compound; symmetry; system; theory; remark; net spin moment at charge 0 [μB]
zinc-blende AlAs; F-43m; vacancy of Al next to interstitial H; HSE06; "v_Al–H_i can rearrange into a lower defect; another spin is within 0.1 eV"; 2